* Al2YLaO6 (P-3m1): DFT (r2SCAN) unit cell volume (Z = 1) 126.0 Å³, volume per atom 12.60 Å³
* NbSmBa2O6 (Fm-3m): DFT (r2SCAN) unit cell volume 628.4 Å³, number of atoms in the cell 40
* PdZnTi4 (Cmmm): hybrid DFT (HSE06) unit cell volume (12 atoms) 192.9 Å³
* Sr2MgPt3Ge4 (P-4m2): DFT (r2SCAN) unit cell volume (10 atoms) 202.3 Å³
* Al4Ag5 (P6_3/mcm): DFT (PBEsol) unit cell volume 292.6 Å³, number of atoms in the cell 18
* BiLaSr2O6 (P2_1/c): r²SCAN+rVV10 unit cell volume (Z = 2) 314.6 Å³
* GaTe (R3m): DFT-LDA unit cell volume (hexagonal axes, Z = 6) 349.8 Å³
* CdMgS2 (C2/m): PET-OMat-S (machine-learned potential) unit cell volume 199.3 Å³, number of formula units Z 2, volume per atom 24.91 Å³
* As4S3 (R-3m): r²SCAN+rVV10 unit cell volume (hexagonal axes, Z = 3) 453.2 Å³
* LaNa2CsI6 (R3): DFT (PBEsol) unit cell volume (hexagonal axes, Z = 3) 1313 Å³, volume per atom 43.78 Å³
* P2Te2S (R-3m): r²SCAN+D3(BJ) unit cell volume (hexagonal axes) 346.0 Å³, number of atoms in the cell 15
* CaThF6 (P321): r²SCAN+U unit cell volume (24 atoms) 312.5 Å³
* WCoP (Pnma): DFT (PBEsol) unit cell volume (Z = 4) 142.3 Å³, volume per atom 11.86 Å³
* Al4ZnIr5 (P4/mmm): r²SCAN+D3(BJ) unit cell volume 132.3 Å³, number of formula units Z 1
* InZn2Pd3 (P4/mmm): PET-MAD-S 1.6 (machine-learned potential) unit cell volume 90.72 Å³, number of atoms in the cell 6
* Mn4NbTi3 (Pmmm): DFT (r2SCAN) unit cell volume (Z = 1) 109.8 Å³
* ZnBr2 (I4_1/acd): r²SCANh unit cell volume 3001 Å³, number of formula units Z 32, volume per atom 31.26 Å³
* Zr3HfO8 (C222): SevenNet-l3i5 (machine-learned potential) unit cell volume 352.6 Å³, number of atoms in the cell 24
* ScYCS (P6_3mc): hybrid DFT (HSE06) unit cell volume 137.1 Å³, number of atoms in the cell 8, volume per atom 17.13 Å³
* VK3O3S (P2_1/m): DFT (r2SCAN) unit cell volume (16 atoms) 330.7 Å³, volume per atom 20.67 Å³
* Sn4S3Se3Te2 (Pm): MACE-MPA-0 (machine-learned potential) (remark: doubtful: it relaxed to a cell whose proportions differ from the given one's by over 8%) unit cell volume 355.6 Å³, number of atoms in the cell 12, volume per atom 29.63 Å³
* Ti2BaO4 (Pmmn): r²SCAN+U unit cell volume 406.3 Å³, number of atoms in the cell 28, volume per atom 14.51 Å³
* AuNiRhTa (I-4m2): optB88-vdW unit cell volume 120.1 Å³, number of formula units Z 2
* cubic BAs (F-43m): DFT (r2SCAN) unit cell volume 109.6 Å³, number of formula units Z 4, volume per atom 13.71 Å³
* ZnAgCaSi2 (I-4m2): DFT-LDA unit cell volume 174.7 Å³, number of formula units Z 2
* Nb5S8 (R3m): DFT (PBE) unit cell volume (hexagonal axes, 39 atoms) 723.8 Å³
* GaIn2PAs2 (Imm2): DFT (PBE) unit cell volume (12 atoms) 317.6 Å³, volume per atom 26.47 Å³
* Al4Ni3Ag (P4/mmm): DFT (PBEsol) unit cell volume (8 atoms) 102.3 Å³
* Sc2InN3 (I4/mmm): DFT (PBE) unit cell volume 144.1 Å³, number of atoms in the cell 12
* PtMn (P4/mmm): DFT-LDA unit cell volume 26.60 Å³, number of formula units Z 1
* YMg5Pd3Zn3 (Imm2): DFT (r2SCAN) unit cell volume (Z = 2) 420.0 Å³
* Ni2YB2C (I4/mmm): DFT (PBEsol) unit cell volume 126.7 Å³, number of atoms in the cell 12